First-principles data

We ran r2SCAN on monoclinic S2 Se2 Y3 [No. 12] and found that its volume of the conventional unit cell is 357.8 Å³ and its number of atoms in the cell is 14. We ran vdW-DF3-opt1 on tetragonal HfAg5 intermetallic [No. 123] and found that its cell volume V (Z = 1) is 104.7 Å³. We ran r2SCAN+rVV10 on orthorhombic SrPrCuSe3 (strontium praseodymium copper selenide) [No. 62] and found that its conventional cell volume is 615.1 Å³ and its number of atoms in the cell is 24. When CsAgAlF6 [C2] is calculated with SevenNet-0 (machine-learned potential) (remark: doubtful), the volume of the unit cell is 346.2 Å³ and the number of formula units Z is 2. When tetragonal WNi3Mg2 intermetallic [No. 123] is calculated with MS0, the cell volume V is 79.49 Å³ and the number of atoms in the cell is 6. We ran r2SCAN on Lu2AgNbO6 [Pnnm] and found that its unit cell volume (Z = 2) is 268.6 Å³. When La2Ni3Pd4 [Fmmm] is calculated with HSE12s, the unit-cell volume is 613.1 Å³ and the number of atoms in the cell is 36. When orthorhombic Cs2NiO3 (cesium nickel oxide) [No. 63] is calculated with r2SCAN+U, the cell volume V (Z = 4) is 533.8 Å³. We ran PBEsol on orthorhombic PtPdSi (platinum palladium silicide) [No. 38] and found that its cell volume V (18 atoms) is 254.6 Å³. We ran r2SCAN on SrV4O9 [P4/n] and found that its cell volume (28 atoms) is 371.3 Å³ and its volume per atom is 13.26 Å³. We ran r2SCAN on rhombohedral Sr2HfSnN4 (strontium hafnium tin nitride) [No. 166] and found that its unit-cell volume (hexagonal axes) is 344.2 Å³ and its number of formula units Z is 3. We ran PBE on rhombohedral ordered ZnSn0.5Si0.5O3 [No. 146] and found that its unit cell volume (hexagonal axes) is 305.4 Å³ and its number of atoms in the cell is 30. We ran r2SCAN+rVV10 on monoclinic Rb2HfTe3 (rubidium hafnium telluride) [No. 12] and found that its cell volume V is 892.1 Å³ and its number of atoms in the cell is 24. We ran PBEsol on Ruddlesden-Popper Sr2ZrO4 [I4/mmm] and found that its unit cell volume is 212.6 Å³, its number of formula units Z is 2 and its volume per atom is 15.19 Å³. When inverse weberite MnVF5·2H2O is calculated with r2SCAN+U, the unit cell volume (52 atoms) is 550.2 Å³ and the volume per atom is 10.58 Å³. We ran r2SCAN on tetragonal Pd4Au4Ag intermetallic [No. 139] and found that its volume of the unit cell is 292.9 Å³, its number of atoms in the cell is 18 and its volume per atom is 16.27 Å³. We ran PBE+U on cubic Sr2CrVO6 (strontium chromium vanadium oxide) [No. 225] and found that its volume of the conventional unit cell (40 atoms) is 474.8 Å³ and its volume per atom is 11.87 Å³. When spinel CdAl2O4 is calculated with PBEsol, the unit-cell volume is 591.3 Å³ and the number of formula units Z is 8. When CrNi5 [P-62m] is calculated with LDA (remark: doubtful), the unit cell volume (Z = 1) is 60.56 Å³. We ran TPSS on tetragonal ScCdInC2 (scandium cadmium indium carbide) [No. 115] and found that its cell volume V (Z = 1) is 87.72 Å³ and its volume per atom is 17.54 Å³. When orthorhombic Cd2ReC2 (cadmium rhenium carbide) [No. 44] is calculated with PET-OMat-S (machine-learned potential), the cell volume V is 190.5 Å³, the number of atoms in the cell is 10 and the volume per atom is 19.05 Å³. We ran PBEsol on orthorhombic AgCuN (silver copper nitride) [No. 64] and found that its unit cell volume (Z = 8) is 316.7 Å³. We ran r2SCAN+rVV10 on orthorhombic Cs2S (cesium sulfide) [No. 62] and found that its unit cell volume is 467.8 Å³ and its number of formula units Z is 4. We ran HSE06 on tetragonal MgNi2B2 (magnesium nickel boride) [No. 139] and found that its cell volume V (Z = 2) is 97.56 Å³.